Compound  Symmetry  Method  Result
CuBaSb$_3$  Cmcm, No. 63  r²SCAN+rVV10  V$_{zz}$(Ba) -5.70 ×10²¹ V/m²; quadrupole asymmetry parameter for barium 0.24; absolute value of eQV_zz/h at the barium nucleus 32.5 MHz; highest Ba NQR frequency 16.4 MHz; V$_{zz}$(Cu) -1.54 ×10²¹ V/m²; quadrupole asymmetry parameter for copper 0.25
HfPd6Au2  C2/m  r²SCAN  V$_{zz}$(Hf) -2.99 ×10²¹ V/m²; absolute value of eQV_zz/h at the hafnium nucleus 244 MHz; highest Hf NQR frequency 50.3 MHz
Rh$_3$Ce$_3$Si$_2$  Pnma, No. 62  r²SCAN  V$_{zz}$(Si) -1.75 ×10²¹ V/m²; quadrupole asymmetry parameter for silicon 0.95
AgPt$_4$Ca$_2$Si$_3$  P$\bar{4}$m2, No. 115  r²SCAN  V$_{zz}$(Ca) 1.62 ×10²¹ V/m²; quadrupole asymmetry parameter for calcium 0.14; absolute value of eQV_zz/h at the calcium nucleus 1.60 MHz; highest Ca NQR frequency 0.341 MHz; V$_{zz}$(Ag) 1.46 ×10²¹ V/m²; quadrupole asymmetry parameter for silver 0.00